DFT results

rhombohedral chromic bromide | BLYP (remark: it relaxed far from the starting structure) | magnetic moment per formula unit: 3.0 μB
Cd2CuGaS4 [Pmn21] | r²SCAN | total magnetization per formula unit: 0.00 Bohr magnetons
CsFO2Zr [P4/mmm] | r²SCAN | magnetic moment per formula unit: 0.00 μB
Y2Ni2O5 [P-1] | r²SCAN+U | total magnetic moment: 0.00 μB per formula unit